Computed values

Zr₃Si₃N₈ [No. 166]; LDA (remark: doubtful: it includes the strain energy of another functional's geometry); formation energy: -1.37 eV per atom
LaAl2Ge2 [P-3m1]; PBE+D3(BJ) (remark: doubtful: it includes the strain energy of another functional's geometry); formation energy: -0.48 eV per atom
MgIn₂Se₄ [No. 166]; PBE; formation energy: -0.75 eV per atom
Y₃Th₂CoC₂ [No. 47]; r2SCAN; formation energy: -0.20 eV per atom
LiAsF₆ [No. 148]; LDA; formation energy: -2.71 eV per atom
Ni₂HfTe₂ [No. 164]; PBE; formation energy: -0.47 eV per atom
Pb₂HfSnO₆ [No. 123]; PBE; formation energy: -1.87 eV per atom
tetragonal AgInS₂; r2SCAN+rVV10; formation energy: -0.55 eV per atom
Sr₃InAs₃ [No. 8]; r2SCAN; formation energy: -1.14 eV per atom
Ti₃B₂C₂ [No. 166]; r2SCAN; formation energy: -1.03 eV per atom
Rb2MgCl4 [I4/mmm]; r2SCAN+rVV10; formation energy: -2.31 eV per atom
CsThBrCl₃F [No. 62]; r2SCAN+rVV10; formation energy: -2.73 eV per atom
Dy₂Pd₄PbBi [No. 123]; r2SCAN; formation energy: -0.77 eV per atom
WSi₂C₃ [No. 119]; PBEsol; formation energy: 0.25 eV per atom
chalcopyrite GaAs₀.₅P₀.₅; HSE06; formation energy: -0.48 eV per atom
Cs₂Co₃F₁₂ [No. 12]; r2SCAN+U; formation energy: -2.31 eV per atom